Calculated properties

Within PET-OMat-S (machine-learned potential), ordered In0.25Ga0.75P0.25Sb0.75 (space group Pmm2) is found to have a unit cell volume (8 atoms) of 232.5 Å³.

HfSnS4 (space group Imma) was studied in GGA-PBEsol, where its unit cell volume (24 atoms) equals 546.5 Å³.

Al2BP3 (space group I-4m2) was studied in r2SCAN meta-GGA, where its unit cell volume equals 208.5 Å³ and its number of formula units Z equals 2.

ordered ZnGe1.5Sn1.5O4 (space group P4mm) was studied in DFT-LDA, where its unit cell volume (16 atoms) equals 240.7 Å³.

Within r2SCAN+rVV10, Sn2PtTe6 (space group P-3m1) is found to have a unit cell volume of 267.5 Å³ and a number of atoms in the cell of 9.

Within HSE06 hybrid DFT, BaPdS2 (space group Cmcm) is found to have a unit cell volume of 414.6 Å³ and a number of atoms in the cell of 16.

Within HSE06 hybrid DFT, SrMg3SiN4 (space group Cm) is found to have a unit cell volume of 225.4 Å³ and a number of formula units Z of 2.

Within r2SCAN+rVV10, Ag3TeO3F3 (space group R3) is found to have a unit cell volume (hexagonal axes) of 409.8 Å³ and a number of atoms in the cell of 30.